{"compound": "triclinic ZrAs2O5", "space_group": "P-1", "method": "r²SCAN+rVV10", "cell volume (Z = 2) [Å³]": 226.2}
{"compound": "orthorhombic ZnTm2S4", "space_group": "Pnma", "method": "r²SCANh", "cell volume [Å³]": 643.7, "number of formula units Z": 4}
{"compound": "cubic SnBaO3", "method": "HSE06 hybrid DFT", "cell volume (Z = 1) [Å³]": 70.15}
{"compound": "orthorhombic PNbAs2I2", "space_group": "Imm2", "method": "DFT (PBEsol)", "cell volume [Å³]": 634.6, "number of atoms in the cell": 24}
{"compound": "tetragonal Pd6RhCr", "space_group": "P4/mmm", "method": "DFT (PBEsol)", "remark": "not the ground state; doubtful", "cell volume (Z = 1) [Å³]": 114.0}
{"compound": "trigonal NbHfWO6", "space_group": "P312", "method": "DFT-LDA", "cell volume (Z = 1) [Å³]": 101.1}
{"compound": "Pt5AgP", "space_group": "P4/mmm", "method": "r2SCAN meta-GGA", "cell volume (7 atoms) [Å³]": 108.8}
{"compound": "trigonal Ga6In2Se5S3", "space_group": "P3m1", "method": "PBE+D3(BJ)", "cell volume (16 atoms) [Å³]": 391.8}
{"compound": "tetragonal In5RhPa", "space_group": "P4/mmm", "method": "r2SCAN meta-GGA", "cell volume [Å³]": 161.5, "number of atoms in the cell": 7}
{"compound": "orthorhombic Al2GeO5", "space_group": "Cmcm", "method": "MACE-MPA-0 (machine-learned potential)", "cell volume (Z = 4) [Å³]": 325.6}
{"compound": "trigonal EuCa2N2", "space_group": "P-3m1", "method": "r2SCAN meta-GGA", "cell volume [Å³]": 89.65, "number of atoms in the cell": 5}
{"compound": "hexagonal ZnSe", "space_group": "P63mc", "method": "r2SCAN meta-GGA", "cell volume (16 atoms) [Å³]": 363.8, "volume per atom [Å³]": 22.74}
{"compound": "monoclinic ZrGeTe3Se", "space_group": "P21/m", "method": "r²SCAN+rVV10", "cell volume [Å³]": 350.3, "number of atoms in the cell": 12}
{"compound": "orthorhombic MnNaKF4", "space_group": "Amm2", "method": "MACE-MPA-0 (machine-learned potential)", "cell volume (14 atoms) [Å³]": 229.9}
{"compound": "cubic Cd2AuHf", "space_group": "F-43m", "method": "DFT-LDA", "cell volume (Z = 4) [Å³]": 295.1}
{"compound": "Zr2NbC2", "space_group": "C2/m", "method": "r2SCAN meta-GGA", "cell volume (20 atoms) [Å³]": 295.0, "volume per atom [Å³]": 14.75}
{"compound": "orthorhombic Ca3SiO", "space_group": "Imma", "method": "r2SCAN meta-GGA", "cell volume [Å³]": 414.8, "number of formula units Z": 4}
{"compound": "L12 Ga3Sc", "method": "rSCAN", "cell volume [Å³]": 67.42, "number of atoms in the cell": 4}
{"compound": "tetragonal IrGa2O6", "space_group": "P42/mnm", "method": "r2SCAN meta-GGA", "cell volume (18 atoms) [Å³]": 184.0, "volume per atom [Å³]": 10.22}
{"compound": "tetragonal CuMn4V5", "space_group": "P4/mmm", "method": "MACE-MPA-0 (machine-learned potential)", "cell volume [Å³]": 120.9, "number of atoms in the cell": 10}
{"compound": "ZrMo3Fe3Ge6", "space_group": "Cmm2", "method": "DFT (PBE)", "remark": "not the ground state", "cell volume (26 atoms) [Å³]": 403.2}
{"compound": "hexagonal Cu6NbY2", "space_group": "P6/mmm", "method": "DFT (PBEsol)", "cell volume [Å³]": 139.8, "number of formula units Z": 1}
{"compound": "tetragonal Sn2CaBaO6", "space_group": "P4/mmm", "method": "DFT (PBE)", "cell volume [Å³]": 140.5, "number of formula units Z": 1}
{"compound": "orthorhombic Zn10MgSc", "space_group": "Pmmm", "method": "r2SCAN meta-GGA", "cell volume (Z = 1) [Å³]": 188.8}